Computed values

Compound	Symmetry	Theory	Result
Pb2HfSe4	I4/mmm, No. 139	DFT-PBEsol	unit cell volume (14 atoms) 393.4 Å³; volume per atom 28.10 Å³
Zr3Fe2Ir	P4/mmm	PET-OMat-S (machine-learned potential)	unit cell volume (6 atoms) 100.3 Å³
Co3Ni2	C2/m, No. 12	DFT-PBEsol	unit cell volume (10 atoms) 103.8 Å³
wurtzite boron arsenide	-	MACE-MPA-0 (machine-learned potential)	unit cell volume 56.24 Å³; number of formula units Z 2
CdHg4Se2S3	C2, No. 5	DFT-PBEsol	unit cell volume 534.2 Å³; number of formula units Z 2
BaSrZrTiO6	F-43m, No. 216	optB88-vdW	unit cell volume 541.6 Å³; number of formula units Z 4; volume per atom 13.54 Å³
AlSc3N4	Pmmm, No. 47	PET-OMat-S (machine-learned potential)	unit cell volume 86.80 Å³; number of formula units Z 1; volume per atom 10.85 Å³
PtRuGeSi	P4mm, No. 99	DFT-PBEsol	unit cell volume 57.45 Å³; number of atoms in the cell 4